Calculated properties

Task: estimate the r²SCAN result for the (112) surface of BaAgInGe2 (I-4m2) (ending in Ge over BaAgIn).
Answer: surface energy per unit area 0.5 J/m²

Q: What does r²SCAN give for the (11-23) surface of Ni2Ga (P63/mmc) (no spin)?
A: The surface energy per unit area is 2.0 J/m².

Q: What does r2SCAN+rVV10 give for the (0001) surface of SnGeTe3 (P-31m, No. 162)?
A: The surface energy per unit area is 0.2 J/m².

Task: estimate the GGA-PBEsol result for the (001) surface of Au2Ni4Si7 (C2/m, No. 12) (film thickness 14.9 Å).
Answer: surface energy per unit area 2.0 J/m²

Task: estimate the GGA-PBEsol result for the (10-10) surface of Sn2Pd6Si (P-62m, No. 189) (film thickness 18.0 Å).
Answer: surface energy per unit area 1.4 J/m²

Task: estimate the GGA-PBEsol result for the (10-11) surface of Co3Rh2 (R-3m, No. 166) (film thickness 6.7 Å).
Answer: surface energy per unit area 2.7 J/m²

Q: What does r²SCAN give for the (101) surface of ZrGeO4 (I41/a, No. 88) (outermost layer O, subsurface Ge, O and O)?
A: The surface energy per unit area is 1.7 J/m².

Task: estimate the r2SCAN+rVV10 result for the (101) surface of Pb2AcBr2F5 (P4/nmm).
Answer: surface energy per unit area 0.6 J/m²

Q: What does MACE-MPA-0 (machine-learned potential) give for the (100) surface of RuHf2Si2 (P4/mbm, No. 127) (film thickness 9.4 Å)?
A: The surface energy per unit area is 2.2 J/m².

Task: estimate the r²SCAN result for the (112) surface of Tl3Ho5 (I4/mcm, No. 140).
Answer: surface energy per unit area 1.1 J/m²

Q: What does r²SCAN give for the (100) surface of Ag2TeS (Cmc21) (11.1 Å film)?
A: The surface energy per unit area is 0.3 J/m².

Q: What does r²SCAN give for the (11-20) surface of Al3InPAs3 (P3m1, No. 156) (film thickness 10.1 Å)?
A: The surface energy per unit area is 0.7 J/m².

Q: What does r²SCAN give for the (01-1) surface of Ta7RuLa8O31N (P1, No. 1)?
A: The surface energy per unit area is 1.2 J/m².

Task: estimate the r²SCAN result for the (140) surface of Mo4NH2 (Pbam, No. 55).
Answer: surface energy per unit area 2.3 J/m²

Task: estimate the r²SCAN result for the (201) surface of K2Si2O5 (C2/c, No. 15).
Answer: surface energy per unit area 0.7 J/m²

Q: What does r²SCAN give for the (001) surface of Bi2O6S (C2/c, No. 15) (outermost layer Bi, subsurface O)?
A: The surface energy per unit area is 0.5 J/m².

Task: estimate the r²SCAN result for the (001) surface of CuAu-ordered GaInP2 (outermost layer a half layer of Ga, subsurface P).
Answer: surface energy per unit area 1.0 J/m²

Task: estimate the r²SCAN result for the (10-11) surface of Al2Ti5CN2 (R3m, No. 160).
Answer: surface energy per unit area 2.1 J/m²

Task: estimate the r2SCAN+rVV10 result for the (010) surface of Hf3TiGe7TcF32 (Cm, No. 8).
Answer: surface energy per unit area 0.4 J/m²

Task: estimate the mBEEF result for the (11-20) surface of Ca2SrN2 (P-3m1, No. 164) (film thickness 5.9 Å) (remark: doubtful: it includes the strain energy of another functional's geometry).
Answer: surface energy per unit area 1.1 J/m²

Q: What does r²SCAN give for the (10-12) surface of MnZnGa (P63/mmc)?
A: The surface energy per unit area is 1.0 J/m².

Q: What does HSE give for the (110) surface of Hf3Cu (P4/mmm) (8.8 Å film) (remark: doubtful: it includes the strain energy of another functional's geometry)?
A: The surface energy per unit area is 1.9 J/m².

Task: estimate the r²SCAN result for the (112) surface of Ni2B (I4/mcm, No. 140) (spin polarisation off).
Answer: surface energy per unit area 2.5 J/m²

Q: What does EAM (force field) give for the (100) surface of CuPtCo (I4mm, No. 107) (film thickness 4.0 Å)?
A: The surface energy per unit area is 2.6 J/m².